Calculated properties

crystal & space group & method & C44 [GPa] & C55 [GPa] & C66 [GPa] & C15 [GPa] & C25 [GPa] & C35 [GPa] \\
\hline
monoclinic AsSc$_3$Se$_2$ & C2/m & DFT-r2SCAN & 68.0 & 68.1 & 54.2 & -20.0 & 20.1 & 0.0 \\